Task: estimate the r²SCAN result for Ta5GaSn2 (space group I4/mcm).
Answer: partial DOS of Ta 5d states at E_F per eV and Ta atom 0.77, partial DOS of Ga 4s states at E_F per eV and Ga atom 0.008, partial DOS of Ga 4p states at E_F per eV and Ga atom 0.12, partial DOS of Sn 5s states at E_F per eV and Sn atom 0.014 and partial DOS of Sn 5p states at E_F per eV and Sn atom 0.12

Q: What does r²SCAN give for Rh3Pt5 (space group Cmmm)?
A: The partial DOS of Rh 4d states at E_F per eV and Rh atom is 1.94 and the partial DOS of Pt 5d states at E_F per eV and Pt atom is 1.24.

Task: estimate the r²SCAN result for CuAgZnGa (space group F-43m).
Answer: partial DOS of Cu 3d states at E_F per eV and Cu atom 0.055, partial DOS of Ag 4d states at E_F per eV and Ag atom 0.040, partial DOS of Zn 3d states at E_F per eV and Zn atom 0.005, partial DOS of Ga 4s states at E_F per eV and Ga atom 0.080 and partial DOS of Ga 4p states at E_F per eV and Ga atom 0.32

Task: estimate the r²SCAN result for ZrCuZn (space group P6_3/mmc).
Answer: partial DOS of Zr 4d states at E_F per eV and Zr atom 0.98, partial DOS of Cu 3d states at E_F per eV and Cu atom 0.12 and partial DOS of Zn 3d states at E_F per eV and Zn atom 0.015

Task: estimate the r²SCAN result for Nb2Cu2GeSi (space group P4mm).
Answer: partial DOS of Nb 4d states at E_F per eV and Nb atom 0.39, partial DOS of Cu 3d states at E_F per eV and Cu atom 0.030, partial DOS of Ge 4s states at E_F per eV and Ge atom 0.004, partial DOS of Ge 4p states at E_F per eV and Ge atom 0.046 and partial DOS of Si 3p states at E_F per eV and Si atom 0.058

Q: What does r²SCAN+rVV10 give for Y8SiAs3Te4 (space group R-3m)?
A: The partial DOS of Y 4d states at E_F per eV and Y atom is 0.58, the partial DOS of Si 3p states at E_F per eV and Si atom is 0.094, the partial DOS of As 4s states at E_F per eV and As atom is 0.003, the partial DOS of As 4p states at E_F per eV and As atom is 0.063, the partial DOS of Te 5s states at E_F per eV and Te atom is 0.003 and the partial DOS of Te 5p states at E_F per eV and Te atom is 0.079.

Task: estimate the r²SCAN result for W12SiB6 (space group Im-3).
Answer: partial DOS of W 5d states at E_F per eV and W atom 0.60, partial DOS of Si 3p states at E_F per eV and Si atom 0.018 and partial DOS of B 2p states at E_F per eV and B atom 0.099

Q: What does r²SCAN give for CoAu2Zn8 (space group Immm)?
A: The partial DOS of Co 3d states at E_F per eV and Co atom is 0.80, the partial DOS of Au 5d states at E_F per eV and Au atom is 0.037 and the partial DOS of Zn 3d states at E_F per eV and Zn atom is 0.005.

Task: estimate the r²SCAN result for TiMo3Ga2C2 (space group P3m1).
Answer: partial DOS of Ti 3d states at E_F per eV and Ti atom 0.49, partial DOS of Mo 4d states at E_F per eV and Mo atom 0.73, partial DOS of Ga 4s states at E_F per eV and Ga atom 0.064, partial DOS of Ga 4p states at E_F per eV and Ga atom 0.15 and partial DOS of C 2p states at E_F per eV and C atom 0.097

Task: estimate the r²SCAN result for TiMnPt14 (space group P4/mmm).
Answer: partial DOS of Ti 3d states at E_F per eV and Ti atom 0.57, partial DOS of Mn 3d states at E_F per eV and Mn atom 0.29 and partial DOS of Pt 5d states at E_F per eV and Pt atom 1.11

Q: What does r²SCAN give for Sc3AuN (space group R-3c)?
A: The partial DOS of Sc 3d states at E_F per eV and Sc atom is 0.99, the partial DOS of Au 5d states at E_F per eV and Au atom is 0.075 and the partial DOS of N 2p states at E_F per eV and N atom is 0.041.

Task: estimate the r²SCAN result for Mn7AuN2 (space group P4/mmm).
Answer: partial DOS of Mn 3d states at E_F per eV and Mn atom 0.32, partial DOS of Au 5d states at E_F per eV and Au atom 0.052 and partial DOS of N 2p states at E_F per eV and N atom 0.053

Q: What does r²SCAN give for SrCa2Ag2 (space group I4/mmm)?
A: The partial DOS of Sr 4d states at E_F per eV and Sr atom is 0.53, the partial DOS of Ca 3d states at E_F per eV and Ca atom is 0.56 and the partial DOS of Ag 4d states at E_F per eV and Ag atom is 0.030.

Task: estimate the r²SCAN result for PdCuAl3 (space group Cmc2_1).
Answer: partial DOS of Pd 4d states at E_F per eV and Pd atom 0.074, partial DOS of Cu 3d states at E_F per eV and Cu atom 0.040 and partial DOS of Al 3p states at E_F per eV and Al atom 0.11

Q: What does r²SCAN give for SrCd2 (space group Imma)?
A: The partial DOS of Sr 4d states at E_F per eV and Sr atom is 0.86 and the partial DOS of Cd 4d states at E_F per eV and Cd atom is 0.005.

Task: estimate the r²SCAN result for Sc2NbFe9 (space group R-3m).
Answer: partial DOS of Sc 3d states at E_F per eV and Sc atom 0.35, partial DOS of Nb 4d states at E_F per eV and Nb atom 0.67 and partial DOS of Fe 3d states at E_F per eV and Fe atom 0.40

Task: estimate the r²SCAN result for NiRh2Ir8 (space group C2/m).
Answer: partial DOS of Ni 3d states at E_F per eV and Ni atom 1.18, partial DOS of Rh 4d states at E_F per eV and Rh atom 1.05 and partial DOS of Ir 5d states at E_F per eV and Ir atom 0.88

Q: What does r²SCAN give for La4Ir7Ge6 (space group Im-3m)?
A: The partial DOS of La 5d states at E_F per eV and La atom is 0.51, the partial DOS of La 4f states at E_F per eV and La atom is 0.038, the partial DOS of Ir 5d states at E_F per eV and Ir atom is 0.40, the partial DOS of Ge 4s states at E_F per eV and Ge atom is 0.034 and the partial DOS of Ge 4p states at E_F per eV and Ge atom is 0.25.